Crystal & Space group & Functional & Result \\
\hline
hexagonal Fe$_{2}$Si & P$\bar{6}$2m & r2SCAN meta-GGA & net magnetization 1.43 μB/atom \\
Y2PdPt3Si4 & P-4m2 & r2SCAN meta-GGA & density of electronic states at ε$_{F}$ 0.43 per eV per atom \\
rhombohedral PdIrF$_{6}$ & R$\bar{3}$ & r2SCAN meta-GGA & energy above the convex hull 0.0 meV atom⁻¹; crystal binding energy relative to isolated atoms 3.65 eV per atom; ρ$_{calc}$ 6.50 g/cm3; energy of formation including the spin-orbit interaction -1.614 eV per atom \\
monoclinic C$_{17}$H$_{16}$HgO$_{2}$S$_{2}$ & P2$_{1}$ & HSE06 hybrid DFT & calculated E$_{gap}$ 2.96 eV \\